Calculated properties

Task: estimate the DFT (PBE) result for In4NP3 in R3m.
Answer: volume of the conventional unit cell (hexagonal axes) 570.3 Å³ and number of formula units Z 3

Task: estimate the PET-OMAD-S (machine-learned potential) result for Cu4Zn in P-6m2.
Answer: volume of the conventional unit cell 117.4 Å³, number of formula units Z 2 and volume per atom 11.74 Å³

Task: estimate the DFT (r2SCAN) result for Cu6ZnGa in P-6m2.
Answer: volume of the conventional unit cell (8 atoms) 96.00 Å³

Q: What does DFT (PBEsol) give for titanium trialuminide in Pmm2?
A: The volume of the conventional unit cell is 63.56 Å³ and the number of formula units Z is 1.

Task: estimate the MACE-MPA-0 (machine-learned potential) result for CuMnSb in I-4m2.
Answer: volume of the conventional unit cell 114.2 Å³ and number of formula units Z 2

Q: What does DFT (PBEsol) give for TaMoN in P4/nmm?
A: The volume of the conventional unit cell (6 atoms) is 72.99 Å³.

Q: What does HSE12s give for Zr2TaRu6Al3 in Cmmm?
A: The volume of the conventional unit cell (Z = 2) is 355.7 Å³.

Q: What does DFT (PBEsol) give for YIn2AlN4 in Pmm2?
A: The volume of the conventional unit cell (8 atoms) is 116.1 Å³.

Task: estimate the DFT (r2SCAN) result for SrBi2HfO6 in R3.
Answer: volume of the conventional unit cell (hexagonal axes, 30 atoms) 471.9 Å³ and volume per atom 15.73 Å³

Q: What does DFT (PBEsol) give for double perovskite Cs2AgInF6?
A: The volume of the conventional unit cell (Z = 4) is 731.9 Å³.

Q: What does hybrid DFT (HSE06) give for orthorhombic magnesium metasilicate perovskite?
A: The volume of the conventional unit cell (Z = 4) is 161.6 Å³.

Task: estimate the DFT (PBE) result for ordered NiAs0.5Sb0.5 in P-6m2.
Answer: volume of the conventional unit cell 65.71 Å³ and number of atoms in the cell 4